Calculated properties

BBa3O3P (P6_3/mmc) | SevenNet-0 (machine-learned potential) | conventional cell volume (Z = 2) 368.8 Å³
Cu2GaIn (P4/mmm) | PET-OMAD-S (machine-learned potential) | conventional cell volume 60.11 Å³ | number of formula units Z 1 | volume per atom 15.03 Å³
Nb3Ta (P2/m) | DFT (LDA) | conventional cell volume 68.72 Å³ | number of formula units Z 1 | volume per atom 17.18 Å³
C2N3Ta2V3 (P-6m2) | MACE-MPA-0 (machine-learned potential) | conventional cell volume 99.83 Å³ | number of formula units Z 1 | volume per atom 9.983 Å³
MoN4TiZr2 (P2/m) | DFT (PBEsol) | conventional cell volume (Z = 1) 85.25 Å³
AlInN2 (P3m1) | PET-OMat-S (machine-learned potential) | conventional cell volume 53.00 Å³ | number of formula units Z 1
As4Pd4Sr3 (Immm) | r2SCAN+rVV10 | conventional cell volume 471.9 Å³ | number of formula units Z 2
Ga2N4ScY (I-4) | DFT (r2SCAN) | conventional cell volume (Z = 2) 219.0 Å³ | volume per atom 13.69 Å³
SnS2 (Pna21) | PET-MAD-S 1.6 (machine-learned potential) | conventional cell volume 334.6 Å³ | number of formula units Z 4
Sr3In3Al2 (C2/m) | DFT (r2SCAN) | conventional cell volume (Z = 2) 488.5 Å³
BeGa2SiTh (I4mm) | DFT (r2SCAN) | conventional cell volume (Z = 2) 174.7 Å³ | volume per atom 17.47 Å³
BrCd3ClS2 (P2_13) | r2SCAN+rVV10 | conventional cell volume 710.6 Å³ | number of atoms in the cell 28
CoNi2B3 (Cmcm) | DFT (PBEsol) | conventional cell volume 185.9 Å³ | number of formula units Z 4
dititanium nitride (Ti2N) (P-31m) | r2SCAN+D3(BJ) | conventional cell volume 107.9 Å³ | number of atoms in the cell 9
Ge3Sn2C3 (Fmm2) | DFT (r2SCAN) | conventional cell volume 525.1 Å³ | number of atoms in the cell 32
TaV2 (Cmcm) | DFT (PBEsol) | conventional cell volume (12 atoms) 174.9 Å³
AlCoMnNb (F-43m) | PW91 | conventional cell volume (16 atoms) 210.0 Å³
As3BiSiSnZn2 (P1) | r2SCAN+SOC | conventional cell volume 203.2 Å³ | number of atoms in the cell 8
Ge5La12Mg (Immm) | DFT (r2SCAN) | conventional cell volume (36 atoms) 1146 Å³
NPY2 (P4/mmm) | WC | conventional cell volume (Z = 1) 73.62 Å³ | volume per atom 18.41 Å³
Th6Mn23-type Co23Hf6 | DFT (r2SCAN) | conventional cell volume (116 atoms) 1487 Å³ | volume per atom 12.82 Å³
Sc6AlN7 (R-3) | optB86b-vdW | conventional cell volume (hexagonal axes, 42 atoms) 460.3 Å³
As3In7NP3 (R3m) | DFT (PBEsol) | conventional cell volume (hexagonal axes) 1053 Å³ | number of atoms in the cell 42
chalcopyrite lithium indium telluride (I-42d) | MS2 | conventional cell volume (Z = 4) 530.2 Å³
GeIn3Pt2Sc2 (Cm) | DFT (r2SCAN) | conventional cell volume (Z = 2) 314.7 Å³
Hf2La2O5Se2 (I4/mmm) | SevenNet-0 (machine-learned potential) | conventional cell volume (22 atoms) 409.1 Å³ | volume per atom 18.60 Å³
InNi2Sb (Pmn2_1) | PET-OMat-S (machine-learned potential) (remark: doubtful: it relaxed to a cell whose proportions differ from the given one's by over 8%) | conventional cell volume (8 atoms) 135.6 Å³ | volume per atom 16.95 Å³
cubic perovskite barium tin oxide | DFT (LDA) | conventional cell volume (5 atoms) 68.90 Å³
Ca2CsLu6NaO12 (C2/m) | DFT (r2SCAN) | conventional cell volume 741.8 Å³ | number of formula units Z 2
GaSc3 (I4/mmm) | DFT (PBEsol) | conventional cell volume (Z = 2) 162.4 Å³
BNiV (Cmcm) | DFT (r2SCAN) | conventional cell volume (12 atoms) 113.6 Å³
PbGeSi2O8 (P3m1) | MACE-MPA-0 (machine-learned potential) | conventional cell volume (12 atoms) 255.7 Å³